We ran DFT (PBE) on Cr₂Ge₂Sc (P2/c, #13) and found that its unit cell volume is 315.2 Å³ and its number of formula units Z is 4.

When Ag5Te2Se (C2/c) is calculated with r2SCAN+D3(BJ)-ATM, the unit-cell volume (Z = 4) is 815.1 Å³.

We ran r2SCAN meta-GGA on zinc-blende magnesium telluride and found that its volume of the unit cell (8 atoms) is 272.1 Å³.

When Rb2CrSnCl6 (I4/m) is calculated with r2SCAN+U+rVV10, the unit cell volume (20 atoms) is 563.2 Å³ and the volume per atom is 28.16 Å³.

When CoNiRu₂Si₈ (P4mm, #99) is calculated with DFT (PBE), the volume of the unit cell (Z = 1) is 169.1 Å³.

When bismuth uranate (Bi₂UO₆) (Immm, #71) is calculated with r2SCAN meta-GGA, the unit cell volume (18 atoms) is 245.5 Å³.

We ran MACE-MPA-0 (machine-learned potential) on Al₈Ti₃Y (R3m, #160) and found that its conventional cell volume (hexagonal axes, 36 atoms) is 615.7 Å³.

We ran PET-OMat-S+D3(BJ) (machine-learned potential) on AlGa₂InSe₄ (P3m1, #156) and found that its volume of the unit cell (16 atoms) is 410.4 Å³ and its volume per atom is 25.65 Å³.

When MgCdSSe (P3m1) is calculated with MACE-MPA-0 (machine-learned potential), the unit cell volume is 106.9 Å³, the number of formula units Z is 1 and the volume per atom is 26.73 Å³.

We ran HSE06 hybrid DFT on C₄SiTiV₂ (P3m1, #156) and found that its unit cell volume (8 atoms) is 90.72 Å³ and its volume per atom is 11.34 Å³.

We ran DFT (PBEsol) on GaHgIr₂ (P4₂/mmc, #131) and found that its volume of the unit cell is 246.2 Å³ and its number of formula units Z is 4.

We ran r2SCAN meta-GGA on CoSc₂Zr (Cmcm, #63) and found that its unit cell volume (Z = 4) is 322.1 Å³ and its volume per atom is 20.13 Å³.

We ran r2SCAN meta-GGA on As₂ClFH₈ (F4̄3m, #216) and found that its conventional cell volume is 556.6 Å³, its number of atoms in the cell is 48 and its volume per atom is 11.59 Å³.

We ran DFT (PBE) on CGeSi₁₀ (Cm, #8) and found that its unit cell volume is 448.9 Å³ and its number of formula units Z is 2.

We ran r2SCAN+rVV10 on BaPdSn3 (I4mm) and found that its unit cell volume is 268.6 Å³ and its number of atoms in the cell is 10.

When HgO₆OsSr₂ (R3, #146) is calculated with r2SCAN meta-GGA, the cell volume V (hexagonal axes) is 494.1 Å³, the number of formula units Z is 3 and the volume per atom is 16.47 Å³.